DFT-PBEsol run on Al1 Ga2 Lu1 O6 (space group Cm, monoclinic) finished: cell volume V (Z = 2) = 231.9 Å³
DFT-r2SCAN run on O4 Y2 (space group P-3m1, trigonal) finished: cell volume V (Z = 1) = 81.72 Å³